Simulation summary

AgCu<sub>2</sub>Ru<sub>3</sub> in P3m1 was studied in MACE-MPA-0 (machine-learned potential), where its bulk modulus equals 178 GPa.
Pd5Si3 in C2/c was studied in r2SCAN meta-GGA, where its bulk modulus equals 172 GPa.
Ag<sub>2</sub>In<sub>3</sub>Y<sub>2</sub> in C2/m was studied in r2SCAN meta-GGA, where its bulk modulus equals 75 GPa.
NNa<sub>2</sub>O<sub>5</sub>W<sub>2</sub> in P4/mmm was studied in r2SCAN meta-GGA, where its bulk modulus equals 232 GPa.
Within r2SCAN meta-GGA, CFe<sub>6</sub>NZn<sub>2</sub> in C2/m is found to have a bulk modulus of 164 GPa.
Within r2SCAN meta-GGA, Cu<sub>3</sub>In<sub>7</sub> in Im-3m is found to have a bulk modulus of 65 GPa.
Within r2SCAN+U+rVV10, CoMoO6Te in #18 is found to have a bulk modulus of 71 GPa.
DyPt3B in P4mm was studied in r2SCAN meta-GGA, where its bulk modulus equals 198 GPa.
Within PET-OMAD-S (machine-learned potential), the cesium potassium aluminum chloride Cs2KAlCl6 in #225 is found to have a bulk modulus of 20 GPa.
AuSnO3 in Cmmm was studied in r2SCAN meta-GGA, where its bulk modulus equals 166 GPa.
Within r2SCAN meta-GGA, AuIn<sub>4</sub>Pd<sub>2</sub> in R-3m is found to have a bulk modulus of 89 GPa.
Within r2SCAN+rVV10, Ca<sub>2</sub>SbZn in Amm2 is found to have a bulk modulus of 44 GPa.